Simulation summary

We ran r2SCAN+U on monoclinic Na<sub>3</sub>NiIn<sub>2</sub>O<sub>6</sub> in C2/m and found that its magnetic moment per formula unit is 0.00 μB.